the study of adsorption in HSE06+D4 (starting from r2SCAN's structures) predicts that the (010) surface of HfTi2Ge (Cmcm) has an energy of adsorption of hydrogen from D4-corrected HSE06 of -0.65 eV.